First-principles data

1. stannite Cu2ZnSiTe4 (space group I-42m): r2SCAN+rVV10 lattice thermal conductivity along a at 300 K by the Boltzmann equation in r2SCAN 9.93 W/(m K), lattice thermal conductivity along b at 300 K by the Boltzmann equation in r2SCAN 9.93 W/(m K), lattice thermal conductivity along c at 300 K by the Boltzmann equation in r2SCAN 8.02 W/(m K), free path beyond which half of the heat is carried at 300 K by the Boltzmann equation in r2SCAN 150.0 nm, mean lattice thermal conductivity with one isotope of each element at 300 K by the Boltzmann equation in r2SCAN 9.53 W/(m K), share of the heat-carrying phonons' scattering that is by four-phonon collisions at 300 K by the Boltzmann equation in r2SCAN 17.0 %
2. triclinic BaSr3Bi4O12 (space group P1): r2SCAN elastic constant (C24) 0.9 GPa, elastic constant (C25) 6.5 GPa, elastic constant (C26) 2.0 GPa, elastic constant (C34) 1.2 GPa, elastic constant (C35) -8.0 GPa, elastic constant (C36) 0.4 GPa
3. Pd8Sn2Ge (space group Immm): HSE06 calculated band gap 0.0 eV
4. orthorhombic Ti6MnRu5 (space group Immm): r2SCAN net magnetic moment 0.0 μB/atom
5. rhombohedral Sr2TeI2 (space group R-3m): SCAN+rVV10 volume 42 Å³/atom
6. Sr3PbSe4 (space group P4/mmm), -0.5% biaxial strain in the (001) plane: HSE06 calculated smallest direct gap 1.741 eV
7. Na2Ti6O13 (space group C2/m): r2SCAN highest phonon frequency 1003 cm-1, highest longitudinal phonon frequency at gamma 1002 cm-1, mean phonon frequency 369 cm-1, Debye temperature of the mean phonon frequency 709 K, widest phonon gap 0 cm-1, zero point energy 68.7 meV/atom
8. tetragonal Ti4NiBi2 (space group I4/mcm): r2SCAN shear modulus 53 GPa
9. La3AlGe (space group Pmc21), partner: MgO(001): r2SCAN+rVV10 work of adhesion to MgO(001) by r2SCAN+rVV10 0.55 J/m², wetting ratio with MgO(001) by r2SCAN+rVV10 0.24
10. tetragonal FeRhCu (space group P4/nmm): PBEsol formation energy 0.1 eV/atom
11. Sc2O2(SeO3) (space group P21/c): r2SCAN mean phonon frequency (Sc) 285 cm-1, mean phonon frequency (Se) 261 cm-1, mean phonon frequency (O) 432 cm-1
12. monoclinic Sr2FeAs2O6 (space group C2/m), neutral native oxygen interstitial, 33-atom cell, chemical potentials of the pure elements: PBEsol formation energy -1.7 eV